Simulation summary

Formula  Theory  Remark  ρ (insulator) [g/cm³]  Gate dielectric optical permittivity ε$_{opt}$
a-Ga$_{0.7}$Zr$_{0.3}$O$_{1.65}$/GaN interface  r2SCAN  a learned potential made the glass  5.036  3.700
a-Ta$_{0.8}$Mg$_{0.2}$O$_{1.6}$N$_{0.4}$/GaN interface  r2SCAN  a learned potential made the glass  7.190  4.532
a-Al$_{0.6}$Ga$_{0.4}$O$_{1.5}$/SiGe$_3$ interface  r2SCAN  a learned potential made the glass; this method failed its lab check  3.702  2.876
a-Al$_{0.6}$Ti$_{0.4}$O$_{1.7}$/ML MoTe$_2$ interface  r2SCAN  a learned potential made the glass; this method failed its lab check  3.096  3.406
amorphous Ge0.9Hf0.1O2 on GaN  r2SCAN  a learned potential made the glass  3.778  2.525
a-Ga$_{0.9}$In$_{0.1}$O$_{1.5}$/4H-SiC interface  r2SCAN  a learned potential made the glass  5.225  3.548
a-Ba$_2$Y$_2$O$_5$/InP interface  r2SCAN  a learned potential made the glass; this method failed its lab check  4.916  3.530
a-MgTiO$_3$/4H-SiC interface  r2SCAN  a learned potential made the glass  3.36  3.92
amorphous Al2Be2O5 on GaN  r2SCAN  a learned potential made the glass  2.587  2.564
a-Si$_{0.9}$Nb$_{0.1}$O$_{2.05}$/Si interface  r2SCAN  a learned potential made the glass; this method failed its lab check  2.377  2.250